{"formula": "CrTa8", "sg": "#139", "xc": "DFT-HSE06", "conventional cell volume [Å³]": 313.2, "number of atoms in the cell": 18}